Sc2MgHfRh4 (R-3m); r2SCAN; E_hull 8 meV per atom; cohesion energy 5.72 eV/atom; electronic density of states at the Fermi level N(EF) 0.23 per eV per atom; bare linear specific-heat coefficient γb 4.40 mJ/(mol K²); calculated density 8.99 g/cm^3; ΔHf (incl. SOC) -0.982 eV/atom
Zr3SiN (Cmcm); r2SCAN; E_hull 0.0 meV per atom; cohesion energy 6.61 eV/atom; electronic density of states at the Fermi level N(EF) 0.43 per eV per atom; bare linear specific-heat coefficient γb 5.05 mJ/(mol K²); calculated density 6.31 g/cm^3
DyReB4 (Pbam); r2SCAN (remark: 4f levels left out); E_hull 0.0 meV per atom; electronic density of states at the Fermi level N(EF) 0.25 per eV per atom; bare linear specific-heat coefficient γb 3.60 mJ/(mol K²); calculated density 10.52 g/cm^3; ΔHf (incl. SOC) -0.647 eV/atom
LaYBi2 (R-3m); r²SCAN+rVV10; E_hull 5 meV per atom; cohesion energy 4.63 eV/atom; electronic density of states at the Fermi level N(EF) 0.11 per eV per atom; bare linear specific-heat coefficient γb 1.00 mJ/(mol K²); calculated density 7.96 g/cm^3; ΔHf (incl. SOC) -1.205 eV/atom
TiPt12Sn3 (P4/mmm); r2SCAN; E_hull 0.0 meV per atom; cohesion energy 5.69 eV/atom; electronic density of states at the Fermi level N(EF) 0.30 per eV per atom; bare linear specific-heat coefficient γb 11.2 mJ/(mol K²); calculated density 17.81 g/cm^3; ΔHf (incl. SOC) -0.493 eV/atom
Sc2CoCuSn2 (P3m1); r²SCAN, harmonic; r2SCAN phonon entropy Sph(298 K) 203.4 J/(mol K); r2SCAN wavenumber of the highest optical mode at Γ excluding the non-analytical term 231 cm-1; phonon ω_min (r2SCAN, negative if imaginary, else 0) 0 cm-1; lowest zone-centre optical mode frequency calculated with r2SCAN (negative if imaginary) 101 cm-1; average phonon frequency (r2SCAN) 159 cm-1; phonon zero-point energy computed with the r2SCAN functional 29.6 meV per atom
Zr2MoGe6 (C222); r2SCAN; E_hull 102 meV per atom; cohesion energy 4.84 eV/atom; electronic density of states at the Fermi level N(EF) 0.24 per eV per atom; bare linear specific-heat coefficient γb 5.04 mJ/(mol K²); calculated density 7.75 g/cm^3
glassy 60.1HfO2·25.9Y2O3·10.5La2O3·3.5Al2O3; r²SCAN+rVV10 (remark: a learned potential made the glass); phonon entropy at 300 K 2.60 k_B per atom; zero-point vibrational energy (ZPVE) 62.5 meV per atom
Ti5Sb (Cmmm); r2SCAN; E_hull 29 meV per atom; cohesion energy 4.59 eV/atom; electronic density of states at the Fermi level N(EF) 0.89 per eV per atom; bare linear specific-heat coefficient γb 12.60 mJ/(mol K²); calculated density 5.61 g/cm^3; ΔHf (incl. SOC) -0.265 eV/atom
SnSe (P21/m); r²SCAN+rVV10; phonon entropy at 50 K 18.8 J/(mol K); phonon entropy at 100 K 42.8 J/(mol K); phonon entropy at 200 K 73.8 J/(mol K); phonon entropy at 298 K 93.0 J/(mol K); phonon entropy at 600 K 127.4 J/(mol K); phonon entropy at 1000 K 152.8 J/(mol K); vs observed: SnSe (Pnma): standard entropy 86.2 J/(mol K) (298 K)
Ag2FeF5 (Immm); r²SCAN+U; phonon entropy at 50 K 34.4 J/(mol K); phonon entropy at 100 K 90.4 J/(mol K); phonon entropy at 200 K 183.2 J/(mol K); phonon entropy at 298 K 250.4 J/(mol K); phonon entropy at 600 K 380.8 J/(mol K); phonon entropy at 1000 K 480.0 J/(mol K)
Sr2Pt4InAl3 (P-4m2); r2SCAN; E_hull 33 meV per atom; cohesion energy 4.94 eV/atom; electronic density of states at the Fermi level N(EF) 0.45 per eV per atom; bare linear specific-heat coefficient γb 10.6 mJ/(mol K²); calculated density 9.30 g/cm^3; ΔHf (incl. SOC) -0.966 eV/atom
Sr3HfRuO7 (I4mm); r2SCAN; E_hull 44 meV per atom; cohesion energy 6.01 eV/atom; electronic density of states at the Fermi level N(EF) 0.22 per eV per atom; bare linear specific-heat coefficient γb 6.2 mJ/(mol K²); calculated density 6.50 g/cm^3; ΔHf (incl. SOC) -2.853 eV/atom
InAl4Sb5 (Imm2); r²SCAN+rVV10; heat capacity Cv at 50 K 83 J/(mol K); heat capacity Cv at 100 K 148 J/(mol K); heat capacity Cv at 200 K 210 J/(mol K); heat capacity Cv at 298 K 230 J/(mol K); heat capacity Cv at 600 K 244 J/(mol K); heat capacity Cv at 1000 K 248 J/(mol K)
Sc2SbTe (P63/mmc); r²SCAN+rVV10, harmonic, at constant volume; harmonic heat capacity CV at 298 K (r2SCAN) 94.8 J/(mol K)
Mg2Pd5Au2 (C2/m); r2SCAN; E_hull 41 meV per atom; cohesion energy 3.86 eV/atom; electronic density of states at the Fermi level N(EF) 0.40 per eV per atom; bare linear specific-heat coefficient γb 8.46 mJ/(mol K²); calculated density 11.39 g/cm^3; ΔHf (incl. SOC) -0.448 eV/atom
Ba6Sr3Zn (P21/m); r2SCAN; E_hull 65 meV per atom; cohesion energy 1.90 eV/atom; electronic density of states at the Fermi level N(EF) 0.79 per eV per atom; bare linear specific-heat coefficient γb 18.7 mJ/(mol K²); calculated density 3.34 g/cm^3
Ge2Sn3 (Imma); PET-OMAD-S (machine-learned potential); lowest optical phonon frequency at Γ (imaginary shown as negative) 34.41 cm-1; mean linear expansion coefficient α at 300 K 4.228 ppm/°C; Grüneisen constant γ at 300 K 0.447; isobaric heat capacity Cp at T = 300 K 119.55 J/(mol K); entropy (298.15 K) 208.30 J/(mol K)
Dy4CoCd (F-43m); r2SCAN; E_hull 0.0 meV per atom; electronic density of states at the Fermi level N(EF) 0.71 per eV per atom; bare linear specific-heat coefficient γb 10.02 mJ/(mol K²); calculated density 9.21 g/cm^3
Tc3Co4Si (I4/mmm); r²SCAN, harmonic; r2SCAN phonon entropy Sph(298 K) 220.0 J/(mol K); r2SCAN wavenumber of the highest optical mode at Γ excluding the non-analytical term 330 cm-1; phonon ω_min (r2SCAN, negative if imaginary, else 0) 0 cm-1; lowest zone-centre optical mode frequency calculated with r2SCAN (negative if imaginary) 128 cm-1; average phonon frequency (r2SCAN) 210 cm-1; phonon zero-point energy computed with the r2SCAN functional 39.0 meV per atom
Mg2Ga5 (I4/mmm); r2SCAN; E_hull 0.0 meV per atom; cohesion energy 2.65 eV/atom; electronic density of states at the Fermi level N(EF) 0.23 per eV per atom; bare linear specific-heat coefficient γb 3.78 mJ/(mol K²); calculated density 5.09 g/cm^3
Mg2Mn(CN2)3 (P-3m1); harmonic phonons (r²SCAN, with PBEsol+U's Born charges); phonon ω_min (r2SCAN, negative if imaginary, else 0) 0 cm-1; highest r2SCAN phonon frequency 2280 cm-1; average phonon frequency (r2SCAN) 576 cm-1; upper edge divided by lower edge of the lowest-frequency gap in the r2SCAN phonon spectrum (set to 1 without a gap) 1.27; phonon zero-point energy computed with the r2SCAN functional 107.2 meV per atom; r2SCAN phonon entropy Sph(298 K) 186 J/(mol K)
TlRuSbO6 (P312); r2SCAN; E_hull 49 meV per atom; cohesion energy 4.29 eV/atom; electronic density of states at the Fermi level N(EF) 0.17 per eV per atom; bare linear specific-heat coefficient γb 3.51 mJ/(mol K²); calculated density 7.65 g/cm^3; ΔHf (incl. SOC) -1.161 eV/atom
BiScO3 (Pnma); r2SCAN; heat capacity Cv at 50 K 21.5 J/(mol K); heat capacity Cv at 100 K 48.0 J/(mol K); heat capacity Cv at 200 K 86.5 J/(mol K); heat capacity Cv at 298 K 103.5 J/(mol K); heat capacity Cv at 600 K 118.5 J/(mol K); heat capacity Cv at 1000 K 122.5 J/(mol K)